DFT results

formula	space group	theory	formation enthalpy [eV per atom]
SrPuO2Cl	P2_1/m, no. 11	r2SCAN meta-GGA	-3.1
BSb	F-43m	HSE06+D3	0.3
rubidium lead iridium hydride (RbPbIrH6)	F-43m, no. 216	HSE06 hybrid DFT	-0.2
manganese iron boride (MnFeB2)	Amm2, no. 38	r2SCAN meta-GGA	-0.4
silver bismuth fluoride (Ag5BiF8)	I-4, no. 82	r2SCAN meta-GGA	-1.6
intermetallic Ag8Sn3	C2/m, no. 12	r2SCAN+SOC	0.1
intermetallic ZrFeZn11	C2/m, no. 12	r2SCAN meta-GGA	-0.1
sodium lithium thallium chloride (NaLiTl2Cl8)	I-4, no. 82	r2SCAN+rVV10	-1.3